{"formula": "Tl2Ni(H2P2O7)2·2H2O", "sg": "P-1", "case": "calculated at 300 K", "xc": "r2SCAN+U+rVV10", "phononic part of the thermal conductivity for heat flow along the crystallographic a axis [W/m-K]": 1.1, "κL,b [W/m-K]": 0.85, "c-axis phonon thermal conductivity kph [W/m-K]": 1.0}
{"formula": "In0.0625Al0.9375As0.3125Sb0.6875–AlAs0.5625Sb0.4375 heterointerface (substrate: InP(001))", "xc": "HSE06 + SOC", "CBO (AlAs0.5625Sb0.4375 − In0.0625Al0.9375As0.3125Sb0.6875) [eV]": -0.078, "VBO (In0.0625Al0.9375As0.3125Sb0.6875 − AlAs0.5625Sb0.4375) [eV]": 0.344, "calculated band gap of In0.0625Al0.9375As0.3125Sb0.6875 [eV]": 1.287, "calculated band gap of AlAs0.5625Sb0.4375 [eV]": 1.553}